Computed values

formula & space group & theory & result \\
\hline
Cd9Te8Cl2 & C2, No. 5 & r²SCAN+rVV10 & conventional cell volume 1299 Å³; number of atoms in the cell 38 \\
ZrTiO4 & P-4m2 & DFT (PBE) & unit cell volume (6 atoms) 65.19 Å³; volume per atom 10.86 Å³ \\
KIrTe2 & P-3m1, No. 164 & Hartree-Fock+SOC & conventional cell volume (4 atoms) 121.8 Å³; volume per atom 30.46 Å³ \\
RbLiZnSe2 & I-4m2, No. 119 & hybrid DFT (HSE06) & cell volume V (10 atoms) 247.5 Å³ \\
RuAgAuO5 & Imm2, No. 44 & rev-vdW-DF2 & conventional cell volume (Z = 2) 235.9 Å³ \\
AgIn2BiSe2 & I-4m2, No. 119 & PET-MAD-S 1.6 (machine-learned potential) & volume of the unit cell 375.1 Å³; number of formula units Z 2 \\
InMo4O6 & P4/mbm & DFT (r2SCAN) & cell volume V 268.6 Å³; number of formula units Z 2 \\
monoclinic CsHSO4 & - & DFT (r2SCAN) & volume of the unit cell (28 atoms) 459.8 Å³ \\
K2CN2 & C2/m & optB88-vdW & unit-cell volume 178.6 Å³; number of formula units Z 2 \\
Mg8Te7O & P3m1, No. 156 & DFT (r2SCAN) & volume of the unit cell 475.4 Å³; number of formula units Z 1 \\
Ta2O5 & Cmmm, No. 65 & optB88-vdW & cell volume (Z = 2) 193.2 Å³; volume per atom 13.80 Å³ \\
Cd4Bi & P-3m1, No. 164 & DFT (r2SCAN) & unit cell volume (Z = 1) 123.0 Å³ \\
Mg4Ti4FeRu3Ni4 & P-43m, No. 215 & SG4 & cell volume V (Z = 1) 215.8 Å³; volume per atom 13.49 Å³ \\
CdSnZn2Te4 & I-4 & hybrid DFT (HSE06) & unit cell volume 549.8 Å³; number of formula units Z 2; volume per atom 34.36 Å³ \\
NiAl2 & Immm, No. 71 & DFT (LDA) & volume of the unit cell 76.67 Å³; number of atoms in the cell 6 \\
Ca2CrMoO8 & I-4m2, No. 119 & vdW-DF2 & cell volume (Z = 2) 364.5 Å³ \\